First-principles data

At the r2SCAN with HSE06 band edges level, an O vacancy in pyrope (Mg3Al2Si3O12) (remark: further charges may be stable) shows a zero-phonon energy for hole capture at a centre of charge 0 of 3.65 eV, a dFC (hole capture, initial charge state 0) of 1.84 eV, an average phonon energy ⟨ħω⟩ for hole trapping at a defect of charge 0 of 70 meV, a lower limit on the Huang–Rhys factor for hole capture by a center of charge 0 of 26.2, a classical barrier ΔEb for non-radiative hole capture in the 0 charge state of 0.44 eV and a PL peak position for radiative hole capture by the 0 charge state of 1.81 eV.
According to r2SCAN with HSE06 band edges, a Pm-on-Zn substitution in ZnBe2S3 (space group Fdd2, orthorhombic) (remark: further charges may be stable) has a zero-phonon energy for hole capture at a centre of charge 0 of 3.21 eV, a dFC (hole capture, initial charge state 0) of 0.32 eV, an average phonon energy ⟨ħω⟩ for hole trapping at a defect of charge 0 of 42 meV, a classical barrier ΔEb for non-radiative hole capture in the 0 charge state of 6.51 eV, a PL peak position for radiative hole capture by the 0 charge state of 2.89 eV and an emission FWHM at 300 K for hole capture in charge state 0 of 0.33 eV.
At the r2SCAN with HSE06 band edges level, N on Se's site in defect chalcopyrite HgAl2Se4 (space group I-4) (remark: further charges may be stable) shows a 0–0 transition energy for electron capture starting from charge state 0 of 1.51 eV, a relaxation energy for electron capture in charge state 0 of 0.47 eV, a mean phonon energy Eph for capture of an electron by the 0 charge state of 43 meV, a classical barrier for electron capture by multiphonon emission at a center of charge 0 of 0.56 eV, an emission peak energy for radiative electron capture in charge state 0 of 1.04 eV and a FWHM at 300 K of the luminescence from electron capture by a centre of charge 0 of 0.41 eV.
According to r2SCAN with HSE06 band edges, a vanadium-on-Si substitution in alpha-Si3N4 (Wyckoff site 6c, atomic coordinates 0.08, 0.51, 0) has a 0–0 transition energy for electron capture starting from charge state 0 of 3.08 eV, a relaxation energy for electron capture in charge state 0 of 0.67 eV, a mean phonon energy Eph for capture of an electron by the 0 charge state of 108 meV, a lower limit of the Huang-Rhys parameter for electron capture at q = 0 of 6.2, a classical barrier for electron capture by multiphonon emission at a center of charge 0 of 2.18 eV and an emission peak energy for radiative electron capture in charge state 0 of 2.41 eV.
At the r2SCAN+rVV10 with HSE06 band edges level, a Ga-on-Ge substitution in orthorhombic GeS shows a 0–0 transition energy for electron capture starting from charge state 0 of 1.05 eV, a relaxation energy for electron capture in charge state 0 of 0.28 eV, a mean phonon energy Eph for capture of an electron by the 0 charge state of 29 meV, a lower limit of the Huang-Rhys parameter for electron capture at q = 0 of 9.8, a classical barrier for electron capture by multiphonon emission at a center of charge 0 of 0.52 eV and an emission peak energy for radiative electron capture in charge state 0 of 0.76 eV.
According to hybrid DFT (HSE06), Mn on Y's site in YAl3N4 (space group Cm) has a zero-phonon energy for hole capture at a centre of charge -1 of 2.06 eV, a dFC (hole capture, initial charge state -1) of 0.77 eV, an average phonon energy ⟨ħω⟩ for hole trapping at a defect of charge -1 of 74 meV, a lower limit on the Huang–Rhys factor for hole capture by a center of charge -1 of 10.4, a classical barrier ΔEb for non-radiative hole capture in the -1 charge state of 0.54 eV and a PL peak position for radiative hole capture by the -1 charge state of 1.29 eV.
At the r2SCAN with HSE06 band edges level, a Co-on-Zn substitution in ZnPtF6 (space group R-3, rhombohedral) (remark: further charges may be stable) shows a 0–0 transition energy for electron capture starting from charge state +1 of 3.07 eV, a relaxation energy for electron capture in charge state +1 of 0.39 eV, a mean phonon energy Eph for capture of an electron by the +1 charge state of 63 meV, a lower limit of the Huang-Rhys parameter for electron capture at q = +1 of 6.1, a classical barrier for electron capture by multiphonon emission at a center of charge +1 of 4.62 eV and an emission peak energy for radiative electron capture in charge state +1 of 2.68 eV.
According to r2SCAN with HSE06 band edges, Zn vacancy in RbZn2(BO3)Cl2 (space group R32) has a 0–0 transition energy for electron capture starting from charge state -1 of 2.85 eV, a relaxation energy for electron capture in charge state -1 of 1.81 eV, a mean phonon energy Eph for capture of an electron by the -1 charge state of 51 meV, a classical barrier for electron capture by multiphonon emission at a center of charge -1 of 0.15 eV, an emission peak energy for radiative electron capture in charge state -1 of 1.04 eV and a FWHM at 300 K of the luminescence from electron capture by a centre of charge -1 of 0.82 eV.
At the r2SCAN with HSE06 band edges level, Ba vacancy in BaSnSi3O9 (space group P-6c2) (remark: further charges may be stable) shows a 0–0 transition energy for electron capture starting from charge state -1 of 3.79 eV, a relaxation energy for electron capture in charge state -1 of 1.41 eV, a mean phonon energy Eph for capture of an electron by the -1 charge state of 77 meV, a lower limit of the Huang-Rhys parameter for electron capture at q = -1 of 18.4, a classical barrier for electron capture by multiphonon emission at a center of charge -1 of 1.00 eV and an emission peak energy for radiative electron capture in charge state -1 of 2.38 eV.
According to r2SCAN with HSE06 band edges, O on As's site in Zn2Sn2AsP3 (space group C2) has a 0–0 transition energy for electron capture starting from charge state 0 of 0.78 eV, a relaxation energy for electron capture in charge state 0 of 0.53 eV, a mean phonon energy Eph for capture of an electron by the 0 charge state of 14 meV, a lower limit of the Huang-Rhys parameter for electron capture at q = 0 of 37.9 and a classical barrier for electron capture by multiphonon emission at a center of charge 0 of 0.03 eV.
According to r2SCAN with HSE06 band edges, Mo on Re's site in Rb2Na3ReO6 (space group C2/m) (remark: further charges may be stable) has a 0–0 transition energy for electron capture starting from charge state 0 of 1.91 eV, a relaxation energy for electron capture in charge state 0 of 1.26 eV, a mean phonon energy Eph for capture of an electron by the 0 charge state of 42 meV, a lower limit of the Huang-Rhys parameter for electron capture at q = 0 of 30.2 and a classical barrier for electron capture by multiphonon emission at a center of charge 0 of 0.08 eV.
At the r2SCAN with HSE06 band edges level, an Al-on-Ti substitution in RbTiO(PO4) (space group Pna2_1, orthorhombic) (4a site at (0.25, 0.76, 0.82)) shows a 0–0 transition energy for electron capture starting from charge state 0 of 3.45 eV, a relaxation energy for electron capture in charge state 0 of 1.58 eV, a mean phonon energy Eph for capture of an electron by the 0 charge state of 69 meV, a lower limit of the Huang-Rhys parameter for electron capture at q = 0 of 22.8, a classical barrier for electron capture by multiphonon emission at a center of charge 0 of 0.55 eV and an emission peak energy for radiative electron capture in charge state 0 of 1.87 eV.
At the r2SCAN with HSE06 band edges level, a S vacancy in Ag4CdSi2S7 (space group Cc, monoclinic) (4a site at (0.43, 0.28, 0.94)) (remark: further charges may be stable) shows a zero-phonon energy for hole capture at a centre of charge -1 of 1.89 eV, a dFC (hole capture, initial charge state -1) of 0.36 eV, an average phonon energy ⟨ħω⟩ for hole trapping at a defect of charge -1 of 26 meV, a classical barrier ΔEb for non-radiative hole capture in the -1 charge state of 1.63 eV, a PL peak position for radiative hole capture by the -1 charge state of 1.53 eV and an emission FWHM at 300 K for hole capture in charge state -1 of 0.33 eV.
According to r2SCAN with HSE06 band edges, a Zr-on-La antisite in La2Zr2O7 (space group C2/m, monoclinic) (remark: further charges may be stable) has a zero-phonon energy for hole capture at a centre of charge 0 of 4.85 eV, a dFC (hole capture, initial charge state 0) of 1.06 eV, an average phonon energy ⟨ħω⟩ for hole trapping at a defect of charge 0 of 70 meV, a lower limit on the Huang–Rhys factor for hole capture by a center of charge 0 of 15.2, a classical barrier ΔEb for non-radiative hole capture in the 0 charge state of 3.39 eV and a PL peak position for radiative hole capture by the 0 charge state of 3.79 eV.
At the r2SCAN with HSE06 band edges level, a Cl-on-O substitution in TiSn3O8 (space group Immm, orthorhombic) (lattice site 8m, reduced coordinates (0.24, 0, 0.19)) (remark: further charges may be stable) shows a zero-phonon energy for hole capture at a centre of charge 0 of 3.14 eV, a dFC (hole capture, initial charge state 0) of 0.75 eV, an average phonon energy ⟨ħω⟩ for hole trapping at a defect of charge 0 of 74 meV, a lower limit on the Huang–Rhys factor for hole capture by a center of charge 0 of 10.1, a classical barrier ΔEb for non-radiative hole capture in the 0 charge state of 1.88 eV and a PL peak position for radiative hole capture by the 0 charge state of 2.38 eV.
At the r2SCAN with HSE06 band edges level, a Fe-on-Ga substitution in β-Ga2Se3 (4a site at (0.03, 0.25, 0.5)) shows a zero-phonon energy for hole capture at a centre of charge -1 of 1.07 eV, a dFC (hole capture, initial charge state -1) of 0.19 eV, an average phonon energy ⟨ħω⟩ for hole trapping at a defect of charge -1 of 25 meV, a lower limit on the Huang–Rhys factor for hole capture by a center of charge -1 of 7.4, a classical barrier ΔEb for non-radiative hole capture in the -1 charge state of 1.03 eV and a PL peak position for radiative hole capture by the -1 charge state of 0.88 eV.
At the r2SCAN+rVV10 with HSE06 band edges level, a Te-on-Cd antisite in ordered Mg0.75Cd0.25Te (space group P-4m2, tetragonal) shows a zero-phonon energy for hole capture at a centre of charge -1 of 1.71 eV, a dFC (hole capture, initial charge state -1) of 0.89 eV, an average phonon energy ⟨ħω⟩ for hole trapping at a defect of charge -1 of 11 meV, a lower limit on the Huang–Rhys factor for hole capture by a center of charge -1 of 83.6, a classical barrier ΔEb for non-radiative hole capture in the -1 charge state of 0.19 eV and a PL peak position for radiative hole capture by the -1 charge state of 0.81 eV.
At the r2SCAN+rVV10 with HSE06 band edges level, a C-on-As substitution in ordered KMgAs0.5P0.5 (space group P4mm, tetragonal) shows a zero-phonon energy for hole capture at a centre of charge -1 of 1.18 eV, a dFC (hole capture, initial charge state -1) of 0.32 eV, an average phonon energy ⟨ħω⟩ for hole trapping at a defect of charge -1 of 40 meV, a lower limit on the Huang–Rhys factor for hole capture by a center of charge -1 of 8.1, a classical barrier ΔEb for non-radiative hole capture in the -1 charge state of 0.57 eV and a PL peak position for radiative hole capture by the -1 charge state of 0.85 eV.
At the r2SCAN+rVV10 with HSE06 band edges level, an O-on-Br substitution in CsNiCl3-type CsCdBr3 shows a 0–0 transition energy for electron capture starting from charge state 0 of 2.20 eV, a mean phonon energy Eph for capture of an electron by the 0 charge state of 20 meV and a classical barrier for electron capture by multiphonon emission at a center of charge 0 of 0.11 eV.
At the r2SCAN with HSE06 band edges level, a Cr-on-Pt substitution in PtIn6Ge2O9 (space group Fm-3m, cubic) shows a 0–0 transition energy for electron capture starting from charge state 0 of 1.65 eV, a relaxation energy for electron capture in charge state 0 of 0.42 eV, a mean phonon energy Eph for capture of an electron by the 0 charge state of 50 meV, a lower limit of the Huang-Rhys parameter for electron capture at q = 0 of 8.4, a classical barrier for electron capture by multiphonon emission at a center of charge 0 of 0.91 eV and an emission peak energy for radiative electron capture in charge state 0 of 1.23 eV.
At the r2SCAN with HSE06 band edges level, an Al-on-Ti substitution in Ca2TiO4 (space group Pnma, orthorhombic) (remark: further charges may be stable) shows a 0–0 transition energy for electron capture starting from charge state 0 of 3.87 eV, a relaxation energy for electron capture in charge state 0 of 1.20 eV, a mean phonon energy Eph for capture of an electron by the 0 charge state of 59 meV, a lower limit of the Huang-Rhys parameter for electron capture at q = 0 of 20.5, a classical barrier for electron capture by multiphonon emission at a center of charge 0 of 1.48 eV and an emission peak energy for radiative electron capture in charge state 0 of 2.67 eV.
According to r2SCAN with HSE06 band edges, a Ca-on-Si substitution in 3C-SiC (space group F-43m, cubic) has a 0–0 transition energy for electron capture starting from charge state +1 of 1.28 eV, a relaxation energy for electron capture in charge state +1 of 0.41 eV, a mean phonon energy Eph for capture of an electron by the +1 charge state of 51 meV, a lower limit of the Huang-Rhys parameter for electron capture at q = +1 of 8.1, a classical barrier for electron capture by multiphonon emission at a center of charge +1 of 0.45 eV and an emission peak energy for radiative electron capture in charge state +1 of 0.86 eV.
According to r2SCAN with HSE06 band edges, a Ba-on-Mg antisite in norsethite BaMg(CO3)2 (space group R-3c, rhombohedral) (remark: further charges may be stable) has a 0–0 transition energy for electron capture starting from charge state +1 of 5.11 eV, a relaxation energy for electron capture in charge state +1 of 1.24 eV, a mean phonon energy Eph for capture of an electron by the +1 charge state of 74 meV, a classical barrier for electron capture by multiphonon emission at a center of charge +1 of 3.00 eV, an emission peak energy for radiative electron capture in charge state +1 of 3.86 eV and a FWHM at 300 K of the luminescence from electron capture by a centre of charge +1 of 0.76 eV.
According to r2SCAN with HSE06 band edges, an Au vacancy in AuAsO4 (space group C2/c, monoclinic) has a zero-phonon energy for hole capture at a centre of charge 0 of 1.94 eV and a dFC (hole capture, initial charge state 0) of 1.56 eV.